formula & space group & theory & result \\
\hline
MnCo2Zn & Imm2, orthorhombic & DFT (r2SCAN) & mean Mn Bader volume 11.4 Å^3; mean Co Bader volume 12.6 Å^3; mean Zn Bader volume 12.4 Å^3 \\
HfZrAu & I4mm, tetragonal & DFT (r2SCAN) & mean Hf Bader volume 17.9 Å^3; mean Zr Bader volume 17.4 Å^3; mean Au Bader volume 25.3 Å^3 \\
Ac2SnS5 & Pbam, orthorhombic & DFT (r2SCAN) & mean Ac Bader volume 23.2 Å^3; mean Sn Bader volume 15.9 Å^3; mean S Bader volume 26.8 Å^3 \\
Mn4GeSe8 & R-3m, rhombohedral & DFT (r2SCAN) & mean Mn Bader volume 10.8 Å^3; mean Ge Bader volume 16.1 Å^3; mean Se Bader volume 29.0 Å^3 \\
SrFePdAl5 & Imm2, orthorhombic & DFT (r2SCAN) & mean Sr Bader volume 19.1 Å^3; mean Fe Bader volume 29.4 Å^3; mean Pd Bader volume 33.9 Å^3; mean Al Bader volume 13.3 Å^3 \\
MnNi6Zn3 & P2_1/m, monoclinic & DFT (r2SCAN) & mean Mn Bader volume 10.5 Å^3; mean Ni Bader volume 11.8 Å^3; mean Zn Bader volume 11.0 Å^3 \\
Mg6FeVO8 & Cmmm, orthorhombic & r2SCAN+U & mean Mg Bader volume 4.5 Å^3; mean Fe Bader volume 8.8 Å^3; mean V Bader volume 9.2 Å^3; mean O Bader volume 13.5 Å^3 \\
Sr2Mg5Al5 & Pmmm & DFT (r2SCAN) & mean Sr Bader volume 21.7 Å^3; mean Mg Bader volume 9.7 Å^3; mean Al Bader volume 37.9 Å^3 \\
BaSrCu4Si2 & P-6m2 & DFT (r2SCAN) & mean Ba Bader volume 29.3 Å^3; mean Sr Bader volume 20.7 Å^3; mean Cu Bader volume 16.9 Å^3; mean Si Bader volume 22.6 Å^3 \\
K2HgPt(CN)6·2H2O & P2_1/c, monoclinic & r2SCAN+rVV10 & mean H Bader volume 2.3 Å^3 \\
Li4ZnAl3 & P-4m2, tetragonal & DFT (r2SCAN) & mean Li Bader volume 3.6 Å^3; mean Zn Bader volume 28.1 Å^3; mean Al Bader volume 26.5 Å^3 \\
Hf3Zr3In2 & Pmmm, orthorhombic & DFT (r2SCAN) & mean Hf Bader volume 20.9 Å^3; mean Zr Bader volume 19.3 Å^3; mean In Bader volume 27.3 Å^3 \\
Ca3Ni4Si4N3 & I4/mmm, tetragonal & DFT (r2SCAN) & mean Ca Bader volume 12.3 Å^3; mean Ni Bader volume 14.2 Å^3; mean Si Bader volume 11.7 Å^3; mean N Bader volume 17.5 Å^3 \\
FrSc5Se8 & C2/m, monoclinic & r2SCAN+rVV10 & mean Fr Bader volume 39.5 Å^3; mean Sc Bader volume 10.7 Å^3; mean Se Bader volume 33.6 Å^3 \\
Ca2PdGa3 & Fmmm, orthorhombic & DFT (r2SCAN) & mean Ca Bader volume 13.8 Å^3; mean Pd Bader volume 26.9 Å^3; mean Ga Bader volume 24.1 Å^3 \\
Zr2TiNbO & P4/mmm, tetragonal & DFT (r2SCAN) & mean Zr Bader volume 17.0 Å^3; mean Ti Bader volume 13.8 Å^3; mean Nb Bader volume 26.2 Å^3; mean O Bader volume 10.0 Å^3 \\
CrTeSe & P3m1, trigonal & r2SCAN+rVV10 & mean Cr Bader volume 11.0 Å^3; mean Te Bader volume 31.8 Å^3; mean Se Bader volume 27.1 Å^3 \\
CaCo2Ga5 & Immm, orthorhombic & DFT (r2SCAN) & mean Ca Bader volume 14.4 Å^3; mean Co Bader volume 15.5 Å^3; mean Ga Bader volume 17.3 Å^3 \\
Sm3AuO6 & P-1, triclinic & DFT (r2SCAN) & mean Sm Bader volume 15.3 Å^3; mean Au Bader volume 18.1 Å^3; mean O Bader volume 13.4 Å^3 \\
KNaNbOF5 & Pna2_1, orthorhombic & DFT (r2SCAN) & mean K Bader volume 19.4 Å^3; mean Na Bader volume 8.1 Å^3; mean Nb Bader volume 9.1 Å^3; mean O Bader volume 19.6 Å^3; mean F Bader volume 16.4 Å^3 \\
RhGe4 & P3_121, trigonal & DFT (r2SCAN) & mean Rh Bader volume 17.6 Å^3; mean Ge Bader volume 17.4 Å^3 \\
CdNiRhF6 & P-31c & r2SCAN+U & mean Cd Bader volume 14.6 Å^3; mean Ni Bader volume 8.7 Å^3; mean Rh Bader volume 15.2 Å^3; mean F Bader volume 13.3 Å^3 \\
CsSbClF3 & I-42m, tetragonal & DFT (r2SCAN) & mean Cs Bader volume 36.9 Å^3; mean Sb Bader volume 20.0 Å^3; mean Cl Bader volume 33.2 Å^3; mean F Bader volume 16.9 Å^3 \\
SnBi3 & Pmmn & r2SCAN+rVV10 & mean Sn Bader volume 30.3 Å^3; mean Bi Bader volume 34.5 Å^3 \\
Rb2MgUTe4 & P2/m, monoclinic & r2SCAN+rVV10 & mean Rb Bader volume 29.8 Å^3; mean Mg Bader volume 7.3 Å^3; mean U Bader volume 23.0 Å^3; mean Te Bader volume 49.7 Å^3 \\
Au(SeO3)Cl & P-1, triclinic & r2SCAN+rVV10 & mean Au Bader volume 18.0 Å^3; mean Se Bader volume 15.5 Å^3; mean Cl Bader volume 30.4 Å^3; mean O Bader volume 13.5 Å^3 \\
IrSbS4 & C2/m, monoclinic & r2SCAN+rVV10 & mean Ir Bader volume 15.6 Å^3; mean Sb Bader volume 15.7 Å^3; mean S Bader volume 23.4 Å^3 \\
PrAgAs2 & Pnma, orthorhombic & DFT (r2SCAN) & mean Pr Bader volume 20.4 Å^3; mean Ag Bader volume 18.2 Å^3; mean As Bader volume 25.2 Å^3 \\
Ni5B3 & I4/mcm, tetragonal & DFT (r2SCAN) & mean Ni Bader volume 9.2 Å^3; mean B Bader volume 7.1 Å^3 \\
Hf3MnNi12 & P4/mmm & DFT (r2SCAN) & mean Hf Bader volume 11.9 Å^3; mean Mn Bader volume 10.3 Å^3; mean Ni Bader volume 12.5 Å^3 \\
Sc5Mg2Cu2In & P4/mbm, tetragonal & DFT (r2SCAN) & mean Sc Bader volume 14.4 Å^3; mean Mg Bader volume 17.6 Å^3; mean Cu Bader volume 35.2 Å^3; mean In Bader volume 40.2 Å^3 \\
Cs2InCrF6 & Fm-3m & r2SCAN+U & mean Cs Bader volume 33.8 Å^3; mean In Bader volume 24.5 Å^3; mean Cr Bader volume 7.5 Å^3; mean F Bader volume 15.0 Å^3 \\